HISS predicts that tetragonal Ge₁₃C (I4̄m2) ((001) plane strained biaxially by +2%, remaining dimensions unchanged) (remark: doubtful) has a computed minimum vertical band gap of 0.329 eV.
r2SCAN+rVV10 gives La5P4Te (Immm) an occupied Te 5s band center relative to the Fermi level of -11.84 eV, a 5p orbital population per Te atom (occupied states) of 4.3 and an occupied Te 5p band center relative to the Fermi level of -3.62 eV.
r2SCAN gives tetragonal Hf₂NiAg₃ (P4mm) an electronic DOS at the Fermi energy of 0.24 per eV per atom.
r2SCAN+rVV10 gives tetragonal Tl₂NbBr₄F₂ (I4/mmm) a convex hull distance ΔE_hull of 0.0 meV atom⁻¹, a cohesive energy Ec of 3.79 eV/atom, a calculated density of 5.92 g/cc and an E_form (SOC) of -1.613 eV/atom.
r2SCAN+rVV10 shifted to the HSE06 gap predicts that LaAgSnTe3 (P21/m) has a computed offset of the absorption onset above the band gap of 0.39 eV, a direct absorption onset at α = 10 μm⁻¹ of 1.94 eV, a direct-transition absorption coefficient α(589 nm) of 17 per μm and a η_max of an ideal 0.5 μm thick solar cell (direct transitions only) of 22.5 %.
r2SCAN gives orthorhombic CaMn₆Ge₆ (Immm) an electronic DOS at the Fermi energy of 0.41 per eV per atom.
r2SCAN predicts that Y2GaSnGe (Pmmn) has a mean Y Bader volume of 17.2 Å3, a mean Ga Bader volume of 24.5 Å3, a mean Sn Bader volume of 29.4 Å3 and a mean Ge Bader volume of 27.9 Å3.
LDA gives rhombohedral Ta₂V₃Mo (R3̄m) a cell volume per atom of 14.8 A^3/atom.
r2SCAN predicts that tetragonal Sc₅RuPt₄ (P4/mmm) has a hyperbolic bandwidth of 0.00 eV and an interband ε2 averaged over 800–2500 nm of 28.
r2SCAN predicts that triclinic CaAg(SO₄)₂ (P1̄) has an electron density-of-states effective mass of 13 m_0, an effective density of states at the conduction band edge at 300 K of 1.1e+21 cm⁻³, an energy of the next same-spin conduction band above the lowest conduction band of 4.27 eV, a hole eff. mass of 13 m_0, a hole density-of-states effective mass of 12 m_0 and a NV (300 K) of 1e+21 cm⁻³.
EAM (force field) predicts that Ta4Pd (I4/m) has a minimum optical phonon frequency ω_min at the Γ point (imaginary modes negative) of 96.82 cm-1.
r2SCAN predicts that hexagonal VMnCo₆ (P6̄m2) has a ΔEf of 0.20 eV/atom.